First-principles data

Calculations on Cr1 P1 S2 Se2 (C2/m) with r2SCAN+rVV10 yield a S_vib(50 K) of 16.2 J/(mol K), a S_vib(100 K) of 52.2 J/(mol K), a S_vib(200 K) of 118.8 J/(mol K), a S_vib(298 K) of 168.0 J/(mol K), a S_vib(600 K) of 265.2 J/(mol K) and a S_vib(1000 K) of 340.2 J/(mol K).